Calculations on Fe2MnPb8F24 in P21/c with DFT-HSE06 yield a calculated minimum direct energy gap of 2.83 eV and a calculated Eg^SOC of 2.81 eV.
With DFT-HSE06, we obtain for RuKO3 in P63/mmc a calculated minimum direct energy gap of 2.18 eV.
With DFT-r2SCAN, we obtain for Pr5O10Te2Br3 in C2/m (remark: 4f levels left out) a calculated minimum direct energy gap of 3.97 eV, a calculated Eg^SOC of 3.79 eV and a calculated SOC-corrected minimum direct gap of 3.92 eV.
With DFT-r2SCAN, we obtain for HgCu2SiTe2S2 in C2 a calculated minimum direct energy gap of 0.39 eV and a calculated Eg^SOC of 0.35 eV.
With DFT-HSE06, we obtain for BaCu2H4 in Cc a calculated minimum direct energy gap of 2.77 eV and a calculated Eg^SOC of 2.18 eV.
With DFT-HSE06, we obtain for RbN2H6I in C2/c a calculated minimum direct energy gap of 4.77 eV, a calculated Eg^SOC of 4.52 eV and a calculated SOC-corrected minimum direct gap of 4.52 eV.
With GW (G0W0@r2SCAN), we obtain for cubic BiBa2SbO6 a calculated minimum direct energy gap of 4.47 eV, a quasiparticle weight at the valence band maximum of 0.78, a spectral weight of the quasiparticle peak at the CBM of 0.82, a calculated Eg^SOC of 2.89 eV and a calculated SOC-corrected minimum direct gap of 4.20 eV.
Calculations on Mn(SO4)2·2H2O in P-1 with r2SCAN+U+rVV10 yield a calculated minimum direct energy gap of 1.92 eV.